DFT results

When CaGe(SO4)3 [R3c] is calculated with DFT (r2SCAN), the electric field gradient (EFG) V_zz at calcium nuclei is 2.42 ×10²¹ V/m², the Ca-site field-gradient asymmetry parameter is 0.00, the magnitude of C_Q(Ca) is 2.39 MHz, the highest-frequency Ca NQR line is 0.511 MHz, the electric field gradient (EFG) V_zz at germanium nuclei is -0.86 ×10²¹ V/m² and the Ge-site field-gradient asymmetry parameter is 0.00.